Simulation summary

| compound | symmetry | theory | remark | formation energy [eV/atom] |
|---|---|---|---|---|
| CuZnPtO$_{4}$ | Imma, No. 74 | r²SCAN+U | - | -1.1 |
| Na$_{2}$TlMnI$_{6}$ | R3, No. 146 | r²SCAN+U+rVV10 | - | -0.9 |
| Sn4PbSi3 | R3m | DFT (LDA) | - | 0.2 |
| V$_{4}$Fe$_{2}$Si$_{5}$ | Ibam, No. 72 | DFT-r2SCAN | - | -0.5 |
| NiCo$_{2}$In$_{3}$ | P4/mmm, No. 123 | DFT-HSE06 | doubtful | -0.1 |
| Hf$_{4}$PtAu$_{2}$Si | Amm2, No. 38 | DFT-r2SCAN | - | -0.7 |
| LiCuBi$_{2}$O$_{2}$S$_{2}$ | P-4m2, No. 115 | DFT (LDA) | - | -1.1 |
| CaCd$_{3}$O$_{4}$ | Pm-3m, No. 221 | DFT-r2SCAN | - | -1.8 |